TiW2 intermetallic (Cmmm, No. 65), (0 1 0) facet, 13.5 Å thin film
functional: r2SCAN meta-GGA
vacuum work function: 4.63 eV

calcium lanthanum oxide Ca4LaO5 (I4/m, No. 87), (0 0 1) facet
functional: r2SCAN meta-GGA
vacuum work function: 2.95 eV

BeWN2 (P63mc), (10-10) surface, another cut
functional: r2SCAN meta-GGA
vacuum work function: 5.72 eV

Hf4CS (P63/mmc, No. 194), (10-10) facet
functional: r2SCAN meta-GGA
vacuum work function: 3.64 eV

LuPt2Si (Pnma), (100) surface
functional: r2SCAN meta-GGA
vacuum work function: 3.06 eV

HfZr2 intermetallic (Cmcm, No. 63), (0 2 1) facet
functional: r2SCAN meta-GGA
vacuum work function: 3.80 eV

TaMnIrAl intermetallic (F-43m, No. 216), (1 1 0) facet, 6.4 Å thin film
functional: DFT-LDA
remark: doubtful
vacuum work function: 4.92 eV

TaW, (100) film, about 10 Å thick
functional: r2SCAN meta-GGA
vacuum work function: 4.00 eV